crystal & space group & functional & result & measured \\
\hline
CaMnO$_2$ & Fd$\bar{3}$m & HSE06 & max abs(m) in Mn atomic spheres 4.32 μ_B & - \\
Rb$_2$CrCl$_4$ & I4/mmm & HSE06 & max abs(m) in Cr atomic spheres 3.49 μ_B & ordered moment = 3.8 μB (K2NiF4 type, for Cr, 4.3 K, neutron scattering) \\
PaOIBr & R3m & HSE06 & max abs(m) in Pa atomic spheres 0.71 μ_B & - \\
C$_4$H$_9$CuNO$_3$ & P2$_1$/c & HSE06 & max abs(m) in Cu atomic spheres 0.72 μ_B & - \\